DFT results

crystal; space group; case; theory; share of the lattice thermal conductivity that is tunnelling between modes at 300 K by the Boltzmann equation in r2SCAN, with one element's mass changed [%]; share of the heat-carrying phonons' scattering that is by four-phonon collisions at 300 K by the Boltzmann equation in r2SCAN, with one element's mass changed [%]; free path beyond which half of the heat is carried at 300 K by the Boltzmann equation in r2SCAN, with one element's mass changed [nm]; lattice thermal conductivity along a at 300 K by the Boltzmann equation in r2SCAN, with one element's mass changed [W/(m K)]; lattice thermal conductivity along b at 300 K by the Boltzmann equation in r2SCAN, with one element's mass changed [W/(m K)]; lattice thermal conductivity along c at 300 K by the Boltzmann equation in r2SCAN, with one element's mass changed [W/(m K)]
Ca₂Hf₇O₁₆; R3̄; temperature: 300, grain: 20, mass of: Ca, mass: 87.6; Boltzmann equation in r2SCAN, with Ca's mass set to 87.6; 14.09; 5.6; 38.2; 4.62; 4.62; 4.67
MgZrN₂; I4₁/amd; temperature: 300, mass of: Mg, mass: 91.2; Boltzmann equation in r2SCAN, with Mg's mass set to 91.2; 3.54; 11.6; 43.7; 11.32; 11.32; 8.31